{"formula": "Mg3CuAl3Ge2", "sg": "P-62m", "xc": "r2SCAN", "reflectivity at 589 nm [%]": 65.88, "index of refraction at 589 nm": 4.327, "extinction coefficient at 589 nm": 4.728, "index of refraction at 193 nm": 0.546, "extinction coefficient at 193 nm": 2.342}
{"formula": "P6/mmm TaB2 (0001)/Pnma BaSi2O5 (100) stack", "xc": "r2SCAN+rVV10", "shortest nearest-neighbour distance across the interface [Å]": 3.16, "interface dipole barrier [eV]": 1.33}
{"formula": "CsPbI2Br", "sg": "Pnma", "xc": "PBE0", "calculated direct band gap [eV]": 3.08}
{"formula": "AgZr2Au3", "sg": "P4/mmm", "xc": "HSE06", "enthalpy of formation [eV atom⁻¹]": -0.36}
{"formula": "WO3", "sg": "P-421m", "xc": "r2SCAN", "valence-band separation Ev1 − Ev2 [eV]": 0.00}
{"formula": "BaRhAuSb2", "sg": "P4/nmm", "xc": "r2SCAN+rVV10", "Drude plasma frequency [eV]": 4.59, "√⟨v_F²⟩ [×10⁵ m/s]": 6.90, "resistivity–mean free path product (ρλ) [×10⁻¹⁶ Ω m²]": 16.9, "lowest Drude plasma frequency [eV]": 3.48, "highest plasma frequency ωp in any direction [eV]": 5.06, "figure of merit ρλ along the optimal transport axis [×10⁻¹⁶ Ω m²]": 14.2}
{"formula": "low-cristobalite AlPO4", "xc": "HSE06", "calculated band-gap energy [eV]": 7.46, "lab value": "AlPO4 (phase not stated): optical gap 8.1 eV"}
{"formula": "K2CrHf2Se6", "sg": "C2/m", "xc": "r2SCAN+rVV10", "average K Bader charge [e]": 0.81, "average Cr Bader charge [e]": 1.17, "average Hf Bader charge [e]": 2.11, "average Se Bader charge [e]": -1.17}
{"formula": "BaSr2CaNi", "sg": "P4/mmm", "xc": "r2SCAN", "width of the photon-energy range with hyperbolic dispersion [eV]": 0.00, "mean imaginary part of the interband dielectric function from 800 to 2500 nm": 23}
{"formula": "IrB", "sg": "P63/mmc", "xc": "r2SCAN", "real dielectric function ε1(633 nm)": 7.7, "imaginary permittivity ε″ at 633 nm": 14}
{"formula": "Hf4TaNb3N8", "sg": "Pm", "case": "substitutional W on the Hf site (site 3 of 4), on 1 of 8 sublattice sites", "xc": "HSE06", "density of states within about 0.4 eV of the Fermi energy [states/eV per atom]": 0.180}
{"formula": "CaAl2Ge2", "sg": "P-3m1", "case": "electrons", "xc": "r2SCAN + SOC", "remark": "The undoped crystal's own electrons and holes change the coefficient by 10 μV/K or more up to 10²⁰ per cm³ at 300 K, up to 10²⁰ at 600 K and up to 10²⁰ at 900 K, and the second set's often at heavier doping and lower temperature too. Those values hang on the overlap, and on giving electrons and holes the same relaxation time. r2SCAN can close a real gap. HSE06 gives these bands no gap", "S at carrier concentration 1e+18 cm⁻³ and T = 600 K [μV/K]": -65, "S at carrier concentration 1e+19 cm⁻³ and T = 600 K [μV/K]": -67, "S at carrier concentration 1e+20 cm⁻³ and T = 600 K [μV/K]": -84, "S at carrier concentration 1e+21 cm⁻³ and T = 600 K [μV/K]": -57}